Simulation summary

formula & symmetry & case & method & remark & result \\
\hline
Hf$_{2}$TiN & P6$_{3}$/mmc & - & r²SCAN & - & volume per atom 16 Å³/atom \\
Zr$_{2}$Ni$_{3}$Pt$_{3}$ & Pmmm & - & r²SCAN & - & density of electronic states at ε$_{F}$ 0.24 per eV per atom \\
ScNbCo$_{2}$Bi$_{2}$ & Pmn2$_{1}$ & (001) surface plane, terminated by a half layer of Co, with ScBi beneath, from the bulk band edges & HSE & - & surface electron affinity (EA) 3.0 eV \\
amorphous Si62Al38 oxynitride with 27% N & - & - & r²SCAN with HSE06's shift & a learned potential made the glass & calculated Tauc bandgap E$_{g}$ 5.617 eV; n (λ = 633 nm) 1.704 \\
Sr6Bi3O & Cmc21 & - & r²SCAN+rVV10 & - & volume per atom 39 Å³/atom \\
ordered ZnSe$_{0.8}$S$_{0.2}$ & P3m1 & - & r²SCAN & - & band gap pressure coefficient 57.5 meV/GPa; calculated derivative of the band gap with respect to ln V -3.86 eV; calculated V(∂E$_{g}$^dir/∂V) -3.86 eV; inverse volume compressibility 67.1 GPa \\
Ag2MgSnS4 & P-42m & - & HSE & - & calculated smallest valence-to-conduction band separation at the same k-point 1.59 eV; calculated energy gap including spin-orbit interaction 1.58 eV \\
KNi$_{2}$S$_{2}$ & I4/mmm & - & r²SCAN & - & bulk modulus K 49 GPa \\
MoNi5 & P-62m & - & r²SCAN & - & lowest zone-center optical phonon frequency (negative if imaginary) 144.9 cm^-1 \\
NaAlP$_{2}$Se$_{6}$ & - & neutral aluminum vacancy in a sheet, 40-atom cell, from the pure elements & PBEsol+D3(BJ) & doubtful: it includes the strain energy of another functional's geometry & formation energy 5.2 eV \\
WCoP & P-62m & - & DFT-LDA & doubtful: it includes the strain energy of another functional's geometry & formation energy from the elements -0.6 eV atom⁻¹ \\
Cs$_{2}$LiAsO$_{3}$ & P2$_{1}$/m & (100) surface plane & r²SCAN & - & surface IP 3.1 eV \\
Zr$_{2}$Ti$_{2}$Fe$_{2}$As$_{3}$ & P1 & - & HLE17 & - & D(E) averaged from about 0.4 eV below to about 0.4 eV above E$_{F}$ 0.769 states/eV per atom \\
Ca$_{2}$BiMnO$_{6}$ & P2$_{1}$/m & - & r²SCAN+U & - & volume per atom 12 Å³/atom \\
LiSrPuCl$_{6}$ & P$\bar{3}$1c & - & HSE & - & calculated smallest valence-to-conduction band separation at the same k-point 3.68 eV \\
K2NaVSe4 & Fddd & - & r²SCAN+rVV10 & - & magnetic moment 0.0 μB/atom \\
FrReF$_{8}$ & P4/nmm & - & r²SCAN & - & electron m* (∥ c) 5.4 mₑ \\
TaSe5 & Cmcm & - & r²SCAN+rVV10 & - & bulk interlayer spacing 6.74 Å; shortest interatomic distance between layers 3.82 Å \\
SrIrGa2 & Cmcm & - & r²SCAN & - & absorptive part of the interband relative permittivity at 3 eV 6.7; absorptive part of the interband relative permittivity at 5 eV 5.3 \\
ScCuSi & P21/m & - & r²SCAN & - & perceptual lightness L* 77; a* -2; color parameter b* 2; CIE 1976 a,b chroma 3 \\
PtSc6O12 & R-3 & at 600 K & r²SCAN & - & third- to second-order force ratio F$_{3}$/F$_{2}$ in percent at classical thermal displacements 22; percentage contribution of four-phonon processes to the scattering of heat-carrying phonons 36; 100 × κ$_{C}$/(κ$_{P}$ + κ$_{C}$) 47 \\
K$_{3}$FeSe$_{3}$ & P2$_{1}$/c & - & r²SCAN+rVV10 shifted to the HSE06 gap & - & calculated absorption onset energy minus bandgap 0.03 eV; photon energy hν at the 10 per micron onset of direct absorption 2.63 eV; direct optical absorption coefficient α at λ = 589 nm 0.00 per μm; limiting efficiency of a 0.5-micrometre-thick solar cell based on the direct absorption spectrum 13.2 % \\
ordered PdNiGe$_{0.5}$Si$_{0.5}$ & P4mm & - & GGA-PBEsol & - & formation energy from the elements -0.6 eV atom⁻¹ \\
CuAu-ordered Ga2AsP & P-4m2 & Ga vacancy & r²SCAN with HSE06 band edges & - & (2-/3-) charge transition level above the VBM 1.15 eV; (2-/3-) charge transition level below the CBM 0.75 eV \\